Calculated properties

monoclinic Hf5O2 in C2/c, #15 | DFT (r2SCAN) | formation energy per atom: -1.7 eV/atom
sursassite (Mn2Al3Si3O14H3) | r²SCANh | bulk modulus B: 147 GPa
CaB2SeO6 in P32, no spin | DFT (r2SCAN) | cell volume per atom: 12 Å3/atom
K2Cu(CO3)2 in Fdd2 | r²SCAN and HSE06 | wavenumber ν̃ of the most intense IR line: 1312 cm⁻¹ | maximum IR mode intensity: 2770 km/mol | ΣI_IR: 6744 km/mol | highest infrared-active longitudinal optical mode frequency: 1607 cm⁻¹
2H-WS2, sodium interstitial defect (Na_i), at the chemical potential limit most favorable to the defect | r²SCAN+rVV10 with HSE06 band edges | energy of formation for net charge +1 with the electron chemical potential at the VBM: 0.17 eV | energy of formation for net charge 0 with the electron chemical potential at the VBM: 1.68 eV
orthorhombic PdCaGe2 in Cmcm, #63 | DFT (r2SCAN) | stiffness coefficient c44: 43.2 GPa | stiffness coefficient c55: 32.6 GPa | stiffness coefficient c66: 18.0 GPa
Nb3Au in Pm-3n, (111) surface | DFT (r2SCAN) | work function Φ: 4.0 eV
tetragonal InAsO4 in I4_1/amd, #141, T = 300 K | DFT (r2SCAN) | phonon thermal conductivity in the a direction inside one 100 nm grain: 4.4 W m-1 K-1 | κL along b in a single 100 nm grain: 4.4 W m-1 K-1 | κL along c in a single 100 nm grain: 5.5 W m-1 K-1
Sc4RhZn in F-43m | DFT (r2SCAN) | closest Sc–Rh contact distance: 2.65 Å | closest Zn–Zn contact distance: 2.85 Å | closest Sc–Zn contact distance: 2.93 Å
monoclinic C2H10Li2N2O8S2 in C2/c, #15, p-type conduction | HSE06 with spin–orbit coupling (remark: The holes are so heavy that they may hop rather than move in bands, which the calculation assumes) | maximum power factor per unit relaxation time (PF/τ) at 300 K: 5.4 ×10¹⁰ W/(m K² s) | maximum power factor per unit relaxation time (PF/τ) at 600 K: 6.4 ×10¹⁰ W/(m K² s) | maximum power factor per unit relaxation time (PF/τ) at 900 K: 6.4 ×10¹⁰ W/(m K² s)
cubic Sn4Zn3CaO12 in Im-3, #204 | DFT (r2SCAN) | per-atom electron population of the occupied Zn(3d) states: 9.9 | band center ε_3d − E_VBM of occupied Zn states: -4.58 eV | per-atom electron population of the occupied Sn(5s) states: 0.6 | band center ε_5s − E_VBM of occupied Sn states: -6.76 eV | per-atom electron population of the occupied Sn(5p) states: 0.9 | band center ε_5p − E_VBM of occupied Sn states: -4.13 eV
rhombohedral Al2B3N3As2 in R3m, #160 | DFT-LDA | near-Fermi-level density of states (DOS, window half-width ≈ 0.2 eV): 0.125 states/eV per atom
monoclinic CuZnS2O8 in C2/m, #12 | r²SCAN shifted to the HSE06 gap | lowest photon energy with direct absorption coefficient α_dir ≥ 1 μm⁻¹: 3.57 eV | calculated offset of the absorption onset above the band gap: 0.16 eV | lowest photon energy with direct absorption coefficient α_dir ≥ 10 μm⁻¹: 4.39 eV | direct optical absorption coefficient α at λ = 589 nm: 0.00 per μm | maximum theoretical PV efficiency for a 0.5-micrometer-thick absorber (direct absorption only): 0.7 %
ZnMn3O(PO4)3 in P21/m | r²SCAN+U | VBM offset between the two spin channels: 0.51 eV | energy separation between the spin-up and spin-down conduction band minima: 0.37 eV
tetragonal Bi4Au3AgSr2 in P-4m2, #115 | r²SCAN+rVV10 | average volume of strontium atoms by Bader partitioning: 21.7 Å³ | average volume of silver atoms by Bader partitioning: 22.9 Å³ | average volume of gold atoms by Bader partitioning: 29.2 Å³ | average volume of bismuth atoms by Bader partitioning: 30.5 Å³
orthorhombic Ni4ZrSc2Ge2Si2 in Immm, #71 | DFT (r2SCAN) | magnitude of e²qQ/h at the Zr site: 4.98 MHz | Zr NQR frequency ν_NQR (highest line): 1.41 MHz | electric field gradient Vzz at Ni: -2.59 ×10²¹ V/m² | Ni quadrupolar asymmetry parameter ηQ: 0.40 | magnitude of e²qQ/h at the Ni site: 10.1 MHz | Ni NQR frequency ν_NQR (highest line): 5.20 MHz
orthorhombic PdCoCuO4 in Imma, #74 | r²SCAN+U | B/G ratio: 2.80 | longitudinal wave velocity: 6.49 km s⁻¹ | shear sound velocity: 3.19 km s⁻¹ | Debye velocity: 3.59 km s⁻¹ | θD: 492 K | amorphous limit of the lattice thermal conductivity: 1.5 W m-1 K-1
trigonal Ge3SiO8 in P3_221, #154, aluminum replacing silicon (Al_Si) | hybrid DFT (HSE06) (remark: further charges may be stable) | spectral width of the emission at T = 300 K (e⁻ capture, initial q = 0): 0.75 eV
melt-quenched amorphous Al0.63Si0.37O1.205N0.32 | a learned potential | volumetric mass density: 2.802 g/cc | atom density: 83.289 atoms/nm³ | mean cation coordination number: 4.225
CuZrNS in R-3m | DFT (r2SCAN) | electric field gradient Vzz at Cu: 1.74 ×10²¹ V/m² | Cu quadrupolar asymmetry parameter ηQ: 0.00 | magnitude of e²qQ/h at the Cu site: 9.26 MHz | Cu NQR frequency ν_NQR (highest line): 4.63 MHz | electric field gradient Vzz at Zr: 3.70 ×10²¹ V/m² | Zr quadrupolar asymmetry parameter ηQ: 0.00
Y2Ru2In in P4/mbm | DFT (r2SCAN) | ωp: 2.99 eV | Fermi-surface rms average of vF: 3.65 ×10⁵ m/s | resistivity–mean free path product (ρλ): 24.1 ×10⁻¹⁶ Ω m² | minimum unscreened plasma frequency: 2.62 eV | largest intraband plasma frequency: 3.61 eV | ρ0λ along the best axis: 18.5 ×10⁻¹⁶ Ω m²
monoclinic PdTa2Se2S4 in C2/m, #12, T = 300 K | r²SCAN+rVV10 | κ-weighted median phonon group velocity for transport along the most conductive direction: 2.8 km s⁻¹ | κ-weighted median phonon lifetime for transport along the most conductive direction: 31 ps
monoclinic In3AsP2 in Cc, #9 | r²SCAN with spin–orbit coupling (remark: The undoped crystal's own electrons and holes change the coefficient by 10 μV/K or more up to 10¹⁸ per cm³ at 900 K, and the second set's often at heavier doping and lower temperature too. Those values hang on the gap, and on giving electrons and holes the same relaxation time. r2SCAN usually makes a gap too narrow. HSE06 gives these bands a gap of 1.02 eV) | undoped Seebeck coefficient at 600 K in the density-of-states scattering model: -568 uV/K | undoped Seebeck coefficient at 900 K in the density-of-states scattering model: -363 uV/K
tetragonal C24H20BRb in I-42m, #121 | r²SCAN+rVV10 and r²SCAN | dominant Raman mode frequency: 117 cm⁻¹ | area percentage of the strongest Raman peak: 12 | absolute Raman efficiency of the dominant peak: 130 ×10⁻⁹ per cm per sr | Raman efficiency (total): 1100 ×10⁻⁹ per cm per sr | Tr(ε∞)/3: 2.73